Simulation summary

When triclinic Bi3InO16Ta4 [#1] is calculated with r2SCAN+D3(BJ)-ATM (remark: doubtful: it includes the strain energy of another functional's geometry), the ΔH_mix relative to BiTaO4 (P-1) and InTaO4 (P-1) is 13.53 meV/atom.